compound & space group & theory & result \\
\hline
LuAcNa$_2$Se$_4$ & P2/m & r2SCAN+SOC & volume of the conventional unit cell 220.9 Å³; number of atoms in the cell 8; volume per atom 27.62 Å³ \\
CaClF3 & Amm2 & r2SCAN & volume of the conventional unit cell 172.4 Å³; number of atoms in the cell 10 \\